Computed values

[r²SCAN+rVV10] Sn2GeTe3 (Immm): localized surface plasmon resonance quality factor −ε1/ε2 at 633 nm = 0.82, solar absorptance of an opaque sample = 27 %, VLT (10 nm film) = 10 %, width of the photon-energy range with hyperbolic dispersion = 0.00 eV, mean imaginary dielectric constant ε₂ due to interband transitions at wavelengths of 800 to 2500 nm = 58